DFT results

According to r2SCAN+DMFT at 600 K with J = 0.9 eV and a fixed double counting, paramagnetic, hexagonal Mn3Zr2Si (P63/mmc, No. 194) (j: 0.9, double counting: fixed, bands: r2scan, kelvin: 600) has a paramagnet's gap by DMFT of 0.0 eV, a paramagnet's largest lasting local moment along one axis by DMFT of 1.93 μB and a largest instantaneous local moment along one axis by DMFT of 2.77 μB.

According to r²SCAN, tetragonal CoTi2B2 (P4/mbm, No. 127) has a calculated band gap of 0.0 eV.

According to r²SCAN, the (210) surface of NaH (Fm-3m) (ending in half a plane of NaH over NaH, from the bulk band edges) has a surface ionization energy of 4.6 eV.

At the r2SCAN+rVV10 level, triclinic BaAs2Te2Se6 (P-1, No. 2) shows a volume of 30 Å³/atom.

According to r²SCAN, monoclinic TiPbO3 (P21/m, No. 11) (at 300 K) has a cubic forces at classical thermal displacements percent of harmonic of 15, a four phonon percent of heat carrying phonons scattering of 17 and a tunnelling percent of conductivity of 16.

At the r²SCAN level, trigonal IrO2 (P-3m1, No. 164) shows a shear modulus of 42 GPa and a Young's modulus of 105 GPa.

At the r2SCAN+rVV10 level, orthorhombic AgYBaTe2S (Cmcm, No. 63) shows an elastic constant (C11) of 85.1 GPa, an elastic constant (C12) of 30.2 GPa, an elastic constant (C13) of 28.0 GPa, an elastic constant (C22) of 70.3 GPa, an elastic constant (C23) of 31.8 GPa and an elastic constant (C33) of 96.6 GPa.

According to r2SCAN + SOC, trigonal RuCrV (P3m1, No. 156) has a spin magnetisation of 0.30 T.

According to the RPA on the rivals' mixture (on r2SCAN's orbitals), orthorhombic SnGeO4 (Cmmm, No. 65) has an energy above the rivals' mixture by the RPA of 56 meV per atom.

According to mBEEF, the monoclinic Al2O3 (010) surface (P21/c, No. 14) (12.0 Å film) has a calculated band gap of 4.2 eV. As measured, bulk Al2O3 (α (sapphire), R-3c) has a band gap of 8.8 eV.

According to HSE06, orthorhombic ZnBaCl4 (Pbcn, No. 60) has a calculated least direct gap of 6.25 eV and a calculated band gap with spin-orbit coupling of 6.24 eV.

According to rVV10, hexagonal MoZrSe4 (P-6m2, No. 187) has an elastic constant C44 of 6.44 GPa and a Poisson's ratio (Hill average) of 0.312.

According to r2SCAN+rVV10 with HSE06 band edges, KLuS2(0001) (R-3m)/Ca3GeO(110) (Imma) has a valence offset (film less substrate) of -3.09 eV and a conduction offset (film less substrate) of -0.417 eV.

At the PBEsol level, monoclinic In6NSb2PAs2 (Cm, No. 8) (+1.2% biaxial strain in the (001) plane) shows a density of states within about 0.4 eV of the Fermi level of 0.151 states/eV per atom, an energy relative to the unstrained cell of 1.858 meV/atom and a mean in-plane stress, positive in tension of 0.905 GPa.

According to r²SCAN, hexagonal GaCuSr (P-62m, No. 189) has an interband ε2 (3 eV) of 8.0 and an interband ε2 (5 eV) of 4.4.

At the r²SCAN level, monoclinic Ag2Ti3Ge3 (P21/c, No. 14) shows a magnetic moment of 0.0 μB/atom.